Calculated properties

| Crystal | Space group | Theory | Result |
|---|---|---|---|
| La2NiAu2 | C2/m | r2SCAN | elastic constant (C44) 22.9 GPa; elastic constant (C55) 29.4 GPa; elastic constant (C66) 14.4 GPa; elastic constant (C15) 7.7 GPa; elastic constant (C25) 6.6 GPa; elastic constant (C35) 6.0 GPa |
| orthoferrite samarium ferrite(001) surface | - | r2SCAN | surface energy 1.39 J/m2 |